Calculated properties

KCm2F8 (C2/m); r2SCAN; cell volume per atom 15 Å³ per atom
SrLa2Se4 (I-42d), n-type conduction; r2SCAN + spin-orbit coupling; S at carrier concentration 1e+18 cm⁻³ and T = 600 K -669 μV/K; S at carrier concentration 1e+19 cm⁻³ and T = 600 K -473 μV/K; S at carrier concentration 1e+20 cm⁻³ and T = 600 K -292 μV/K; S at carrier concentration 1e+21 cm⁻³ and T = 600 K -151 μV/K
ZrTiIr2As2 (Pm); r2SCAN; theoretical energy band gap 0.9 eV
monazite-type LaVO4(011)/tetragonal GeO2(101) interface; r2SCAN+rVV10; work of separation 1.05 J/m²; shortest interfacial contact distance 1.84 Å; interface dipole (ID) -0.90 eV